Calculated properties

La5YSc4Al5SiO23N (C2, no. 5); HSE06; net moment per formula unit 0.00 μB